PBE gives PbO (Pmn2_1, orthorhombic) (remark: doubtful) a m_e* of 0.27 m0.